We ran LDA on monoclinic K₄H₂ClBr (P2/m) (under biaxial strain of -3% in the (001) plane) and found that its calculated direct band gap is 3.313 eV. When monoclinic C₇H₈N₄S (P2₁) (under 2 GPa pressure) is calculated with HSE06+D3, the calculated direct band gap is 3.652 eV. We ran PBE0 on BeTe (P-3m1) and found that its calculated direct band gap is 4.052 eV. Measurements on BeTe (F-43m) find a smallest direct gap of 4.1 eV (298 K). When trigonal In₂Al₄P₃Sb₃ (P3m1) (under biaxial strain of -1% in the (112̄0) plane) is calculated with B1WC, the calculated direct band gap is 0.385 eV.